Calculated properties

When Al₂Ga₃N₄P (R3m) is calculated with MACE-MPA-0 (machine-learned potential), the cell volume (hexagonal axes) is 380.5 Å³, the number of formula units Z is 3 and the volume per atom is 12.68 Å³.
When Al₄AuPdY₂ (Amm2) is calculated with r2SCAN, the cell volume is 305.9 Å³, the number of atoms in the cell is 16 and the volume per atom is 19.12 Å³.
We ran PET-MAD-S 1.6 (machine-learned potential) on MgSb₂Si (R3̄m) and found that its cell volume (hexagonal axes) is 286.4 Å³, its number of formula units Z is 3 and its volume per atom is 23.87 Å³.
We ran optPBE-vdW on Nb₂W₅ (R3̄m) and found that its cell volume (hexagonal axes, Z = 3) is 351.1 Å³ and its volume per atom is 16.72 Å³.
When rock-salt InN (Fm-3m) is calculated with PBEsol, the cell volume (Z = 4) is 100.5 Å³ and the volume per atom is 12.57 Å³.
When In₂Mg₃Zn (P4/mmm) is calculated with r2SCAN+SOC, the cell volume is 125.8 Å³ and the number of formula units Z is 1.
We ran PET-MAD-S 1.6 (machine-learned potential) on CdHgSSe (P3m1) and found that its cell volume is 110.0 Å³, its number of formula units Z is 1 and its volume per atom is 27.51 Å³.
When Pt₂SSe₂Te (P3m1) is calculated with PBE+D3(BJ), the cell volume is 122.9 Å³ and the number of formula units Z is 1.